Calculated properties

G0W0@r2SCAN+U predicts that Ni$_4$O$_8$Sr in R$\bar{3}$m (start: r²SCAN+U) has a conduction-band-edge exchange splitting Δ$_{ex}$ (G₀W₀/r²SCAN+U) of 0.00 eV and a valence band edge spin splitting (G0W0 on r2SCAN+U) of 0.00 eV.